| formula | symmetry | functional | remark | result |
|---|---|---|---|---|
| Zr6PdSe2 | P-62m | PBEsol+DMFT | - | Sommerfeld coefficient 11.511 mJ/(mol K²) |
| delafossite YCuO2 | R-3m | DFT-r2SCAN | - | molar heat capacity at constant volume at 50 K 19.6 J/(mol K); molar heat capacity at constant volume at 100 K 40.4 J/(mol K); molar heat capacity at constant volume at 200 K 67.6 J/(mol K); molar heat capacity at constant volume at 298 K 80.8 J/(mol K); molar heat capacity at constant volume at 600 K 94.0 J/(mol K); molar heat capacity at constant volume at 1000 K 97.6 J/(mol K) |
| AgBe2InTe4 | Pc | a learned potential, harmonic, on a structure that the potential relaxed and DFT didn't | - | first phononic band gap edge ratio from a machine-learned interatomic potential (upper/lower, 1 when there is no gap) 1.1; zero-point energy from a machine-learned potential 36.0 meV/atom; MLIP vibrational entropy S_vib at 298 K 287.2 J/(mol K) |
| HfTi2N | Cmmm | PBEsol+DMFT | - | Sommerfeld coefficient 3.976 mJ/(mol K²) |
| Zr2Cu2Ga3 | Cmcm | DFT-r2SCAN | - | E_above_hull 9 meV/atom; cohesion energy 4.46 eV atom⁻¹; total DOS at the Fermi energy 0.25 per eV per atom; bare Sommerfeld coefficient 4.13 mJ/(mol K²); calculated density 7.54 g/cm3 |
| Rh4ZnGe2 | P4/mmm | DFT-r2SCAN | - | E_above_hull 11 meV/atom; cohesion energy 4.95 eV atom⁻¹; total DOS at the Fermi energy 0.32 per eV per atom; bare Sommerfeld coefficient 5.32 mJ/(mol K²); calculated density 10.32 g/cm3 |
| titanium monoselenide (TiSe) | P-6m2 | DFT-PBEsol | - | lowest q = 0 optical phonon frequency ν_opt (minus sign if imaginary) 272.4 cm⁻¹; mean coefficient of linear thermal expansion at T = 300 K 9.250 10⁻⁶/K; linear thermal expansion coefficient perpendicular to the c axis at 300 K 9.673 10⁻⁶/K; linear expansion coefficient α∥c at 300 K 8.406 10⁻⁶/K; mean Gruneisen parameter ⟨γ⟩ (300 K) 1.537; Cp at 300 K 46.16 J/(mol K) |
| Zr2Ti | Pnma | DFT-r2SCAN | - | E_above_hull 57 meV/atom; cohesion energy 5.30 eV atom⁻¹; total DOS at the Fermi energy 0.96 per eV per atom; bare Sommerfeld coefficient 6.81 mJ/(mol K²); calculated density 5.93 g/cm3 |
| Mg3Pd2Ga9 | Immm | DFT-r2SCAN | - | E_above_hull 18 meV/atom; cohesion energy 3.07 eV atom⁻¹; total DOS at the Fermi energy 0.22 per eV per atom; bare Sommerfeld coefficient 7.4 mJ/(mol K²); calculated density 6.36 g/cm3 |
| Al2BiSb | I-42d | r2SCAN+rVV10 | - | vibrational entropy at 50 K 24.4 J/(mol K); vibrational entropy at 100 K 55.6 J/(mol K); vibrational entropy at 200 K 105.2 J/(mol K); vibrational entropy at 298 K 140.4 J/(mol K); vibrational entropy at 600 K 206.8 J/(mol K); vibrational entropy at 1000 K 257.2 J/(mol K) |
| YFe2SiP | I4mm | DFT-r2SCAN | - | E_above_hull 154 meV/atom; cohesion energy 5.04 eV atom⁻¹; total DOS at the Fermi energy 0.51 per eV per atom; bare Sommerfeld coefficient 5.95 mJ/(mol K²); calculated density 5.83 g/cm3 |
| BaAgAu2 | R-3m | DFT-r2SCAN | - | E_above_hull 62 meV/atom; cohesion energy 3.49 eV atom⁻¹; total DOS at the Fermi energy 0.22 per eV per atom; bare Sommerfeld coefficient 2.04 mJ/(mol K²); calculated density 10.03 g/cm3; formation enthalpy with spin-orbit coupling -0.536 eV atom⁻¹ |
| VIrSi | P-62m | PBEsol+DMFT | - | Sommerfeld coefficient 33.93 mJ/(mol K²) |
| Si0.72C0.28 glass (density 2.301 g/cm³) | - | r2SCAN+rVV10 | a learned potential made the glass | S_vib(300 K) 1.88 k_B per atom; ZPE 77.5 meV/atom |
| CrWMo2Pt8 | I4/mmm | PBEsol+DMFT | - | Sommerfeld coefficient 36.23 mJ/(mol K²) |
| Zr4RhZn | P4/mmm | DFT-r2SCAN | - | molar heat capacity at constant volume at 50 K 52.8 J/(mol K); molar heat capacity at constant volume at 100 K 106.8 J/(mol K); molar heat capacity at constant volume at 200 K 136.8 J/(mol K); molar heat capacity at constant volume at 298 K 143.4 J/(mol K); molar heat capacity at constant volume at 600 K 148.2 J/(mol K); molar heat capacity at constant volume at 1000 K 148.8 J/(mol K) |
| La3MgAlSe7 | P63 | r2SCAN+rVV10 | - | molar heat capacity at constant volume at 50 K 109 J/(mol K); molar heat capacity at constant volume at 100 K 206 J/(mol K); molar heat capacity at constant volume at 200 K 266 J/(mol K); molar heat capacity at constant volume at 298 K 283 J/(mol K); molar heat capacity at constant volume at 600 K 295 J/(mol K); molar heat capacity at constant volume at 1000 K 298 J/(mol K) |
| Co5Ga | C2/m | PBEsol+DMFT | - | Sommerfeld coefficient 94.02 mJ/(mol K²) |
| Fe8Pt | I4/mmm | DFT-r2SCAN | - | E_above_hull 11 meV/atom; cohesion energy 4.89 eV atom⁻¹; total DOS at the Fermi energy 0.45 per eV per atom; bare Sommerfeld coefficient 9.63 mJ/(mol K²); calculated density 9.67 g/cm3; formation enthalpy with spin-orbit coupling -0.106 eV atom⁻¹ |
| CaTiVIr2 | I-4m2 | DFT-r2SCAN | - | E_above_hull 39 meV/atom; cohesion energy 5.78 eV atom⁻¹; total DOS at the Fermi energy 0.71 per eV per atom; bare Sommerfeld coefficient 8.40 mJ/(mol K²); calculated density 9.30 g/cm3; formation enthalpy with spin-orbit coupling -0.645 eV atom⁻¹ |
| La2MnIr3As4 | P-4m2 | DFT-r2SCAN | - | E_above_hull 85 meV/atom; cohesion energy 5.31 eV atom⁻¹; total DOS at the Fermi energy 0.39 per eV per atom; bare Sommerfeld coefficient 9.1 mJ/(mol K²); calculated density 10.54 g/cm3; formation enthalpy with spin-orbit coupling -0.905 eV atom⁻¹ |
| Ca2Au3Sn5 | Cmc21 | DFT-r2SCAN | - | E_above_hull 68 meV/atom; cohesion energy 3.52 eV atom⁻¹; total DOS at the Fermi energy 0.35 per eV per atom; bare Sommerfeld coefficient 8.2 mJ/(mol K²); calculated density 8.66 g/cm3; formation enthalpy with spin-orbit coupling -0.453 eV atom⁻¹ |
| Ca3Au4 | R-3 | DFT-r2SCAN | - | E_above_hull 2 meV/atom; cohesion energy 3.67 eV atom⁻¹; total DOS at the Fermi energy 0.37 per eV per atom; bare Sommerfeld coefficient 6.16 mJ/(mol K²); calculated density 9.29 g/cm3; formation enthalpy with spin-orbit coupling -0.813 eV atom⁻¹ |
| MgIn2HfO6 | R3 | DFT-r2SCAN | - | vibrational entropy at 50 K 12 J/(mol K); vibrational entropy at 100 K 46 J/(mol K); vibrational entropy at 200 K 126 J/(mol K); vibrational entropy at 298 K 196 J/(mol K); vibrational entropy at 600 K 348 J/(mol K); vibrational entropy at 1000 K 470 J/(mol K) |